DFT results

La3Ir2Cu2Si4 (Immm), 193Ir Mössbauer spectrum
functional: DFT-r2SCAN
Ir IS vs. Ir metal: -0.02 mm/s

CuIr2Ca2 (Immm, no. 71), iridium-193 Mössbauer spectra
functional: DFT-r2SCAN
Ir IS vs. Ir metal: 2.11 mm/s

IrRuSrP2 (I-4m2, no. 119), iridium-193 Mössbauer spectra
functional: DFT-r2SCAN
Ir IS vs. Ir metal: -0.29 mm/s

Y2Rh3Ir2B4 (Fmmm), 193Ir Mössbauer spectrum
functional: DFT-r2SCAN
Ir IS vs. Ir metal: 0.94 mm/s

Ga2IrCa3 (Pnma, no. 62), iridium-193 Mössbauer spectra
functional: DFT-r2SCAN
Ir IS vs. Ir metal: 1.34 mm/s

IrNi5Zr2 (Pbam, no. 55), iridium-193 Mössbauer spectra
functional: DFT-r2SCAN
Ir IS vs. Ir metal: 1.14 mm/s

IrRhTi4 (P4/mmm, no. 123), iridium-193 Mössbauer spectra
functional: DFT-r2SCAN
Ir IS vs. Ir metal: 1.42 mm/s

SrNi3Ir2 (Cmcm), 193Ir Mössbauer spectrum
functional: DFT-r2SCAN
Ir IS vs. Ir metal: 1.74 mm/s